{"formula": "SrKBr3", "sg": "R-3", "xc": "r²SCAN+rVV10", "field gradient Vzz (K) [×10²¹ V/m²]": 0.46, "field gradient's asymmetry (K)": 0.00, "quadrupole coupling size (K) [MHz]": 0.668, "highest NQR line (K) [MHz]": 0.334, "field gradient Vzz (Sr) [×10²¹ V/m²]": 0.60, "field gradient's asymmetry (Sr)": 0.00}
{"formula": "Ga8NiCo2", "sg": "Cmmm", "xc": "DFT (r2SCAN)", "field gradient Vzz (Co) [×10²¹ V/m²]": 0.65, "field gradient's asymmetry (Co)": 0.29, "quadrupole coupling size (Co) [MHz]": 6.57, "highest NQR line (Co) [MHz]": 1.40, "field gradient Vzz (Ni) [×10²¹ V/m²]": 3.45, "field gradient's asymmetry (Ni)": 0.85}